Calculated properties

| Crystal | Space group | Method | Unit cell volume (20 atoms) [Å³] |
|---|---|---|---|
| ZnO | P63mc | r2SCAN meta-GGA | 236.0 |